First-principles data

Sr4SbAsBr2 (space group P21/m, No. 11) by PBEsol -> unit cell volume 542.4 Å³, number of formula units Z 2